Calculated properties

| crystal | symmetry | case | method | result |
|---|---|---|---|---|
| LaInO3 | Imma | - | DFT-r2SCAN | distance to the next valence band 0.16 eV |
| Nd3Pt8Ga3 | C2/m | (001) surface | DFT-r2SCAN | surface energy 1.25 J/m² |
| cubic Ni₃B₇O₁₃Cl boracite | - | - | DFT-HSE06 | computed least direct gap 4.64 eV |
| Sr₂Ag₄SbAs₃ | P4̄m2, no. 115 | neutral Va_Sr, 30 atoms per supercell | r2SCAN+SOC | density of states within about 0.4 eV of the Fermi level 0.316 states/eV per atom |
| TaMoRu₂Si₂ | Pmm2, no. 25 | SL with (m, n) = (1, 1) | DFT-r2SCAN | density 10.35 g/cm³; mean distance to the nearest neighbour 2.521 Å; lattice constant a 2.851 Å; lattice constant b 4.170 Å; lattice constant c 7.221 Å; mean distance from Mo to its 14 nearest neighbours 2.795 Å |
| Ag2Sc2HfS6 | P-31m | - | DFT-r2SCAN | quadrupole coupling size (S) 5.35 MHz; highest NQR line (S) 2.75 MHz |
| HgZn3Se2Te2 | R3m | +2% uniaxial strain along [1-100], other dimensions held | MACE-MPA-0 (machine-learned potential) | lowest optical phonon at the zone centre (negative if imaginary) 26.09 cm⁻¹ |
| Li₂AlCrO₄ | P2/m, no. 10 | - | r2SCAN+U shifted to the HSE06 gap | refractive index at 589 nm (perpendicular to the ab plane) 1.80; refractive index at 589 nm (along b) 1.90; refractive index at 589 nm (along a) 1.91 |
| MoNiPt₂ | I4/mmm, no. 139 | - | DFT-r2SCAN | Curie temperature 59 K; mean field temperature 70 K; Curie Weiss temperature 70 K; magnon bandwidth 168 meV |
| ZrCrV₄C₂ | Amm2, no. 38 | SL with (m, n) = (1, 1) | DFT-r2SCAN | density of states within about 0.4 eV of the Fermi level 0.674 states/eV per atom |
| Fe2(O2)F5 | Imma | - | r2SCAN+U | elastic constant (C11) 150 GPa; elastic constant (C12) 59.4 GPa; elastic constant (C13) 13.8 GPa; elastic constant (C22) 135 GPa; elastic constant (C23) 21.9 GPa; elastic constant (C33) 17.1 GPa |
| La₄PSe₂S | P2/m, no. 10 | - | r2SCAN+rVV10 | shear modulus 42.5 GPa; Young's modulus 108 GPa; Poisson ratio 0.27; density 5.91 g/cm³; hydrostatic bulk modulus 78.2 GPa; universal anisotropy index 1.8 |